Simulation summary

When PtNi$_2$Si (I4/mcm) is calculated with GGA-PBEsol, the cell volume is 189.6 Å³ and the number of atoms in the cell is 16.

When SbPO2F6 (P-1) is calculated with HSE06+D3(BJ), the cell volume is 289.4 Å³, the number of formula units Z is 2 and the volume per atom is 14.47 Å³.

We ran PET-OMat-S (machine-learned potential) on BaGe (barium monogermanide) (Cmcm) and found that its cell volume is 273.0 Å³ and its number of formula units Z is 4.

When Sr$_3$UO$_6$ (tristrontium uranate) (P2$_1$/c) is calculated with r²SCAN, the cell volume (Z = 2) is 323.2 Å³.

We ran GGA-PBEsol on Sr$_2$RuNbO$_6$ (I4/m) and found that its cell volume is 247.2 Å³ and its number of formula units Z is 2.

When UAl$_3$C$_3$ (P6$_3$/mmc) is calculated with r²SCAN, the cell volume is 175.3 Å³, the number of formula units Z is 2 and the volume per atom is 12.52 Å³.

We ran r2SCAN+D3(BJ) on HfNAt (Pmmn) and found that its cell volume (6 atoms) is 149.2 Å³.

We ran GGA-PBEsol on ordered SnSe$_{0.5}$Te$_{0.5}$ (P4/mmm) and found that its cell volume is 115.3 Å³, its number of atoms in the cell is 4 and its volume per atom is 28.83 Å³.

When La$_2$Zn$_2$Si$_3$ (Cmcm) is calculated with r²SCAN, the cell volume (Z = 4) is 576.0 Å³ and the volume per atom is 20.57 Å³.

When Ta18W12TlIn5 (Pmm2) is calculated with r²SCAN, the cell volume (36 atoms) is 676.4 Å³ and the volume per atom is 18.79 Å³.

When ScAuAl (P$\bar{6}$2m) is calculated with r²SCAN, the cell volume is 166.0 Å³, the number of atoms in the cell is 9 and the volume per atom is 18.45 Å³.

We ran r²SCAN on Li2ZnF4 (R-3) and found that its cell volume (hexagonal axes) is 1615 Å³ and its number of formula units Z is 18.

When Er$_2$CF$_2$ (P$\bar{3}$m1) is calculated with SevenNet-0 (machine-learned potential) (remark: doubtful: it relaxed to a cell whose proportions differ from the given one's by over 8%), the cell volume (Z = 1) is 78.76 Å³.

We ran DFT-LDA on BaTa2O6 (P4/mmm) and found that its cell volume (Z = 1) is 123.6 Å³ and its volume per atom is 13.73 Å³.

We ran r2SCAN+D4 on As$_2$Te$_3$ (diarsenic tritelluride) (P6$_3$) and found that its cell volume (10 atoms) is 346.5 Å³.

We ran r²SCAN on RbTlS$_5$ (Cm) and found that its cell volume is 409.9 Å³ and its number of atoms in the cell is 14.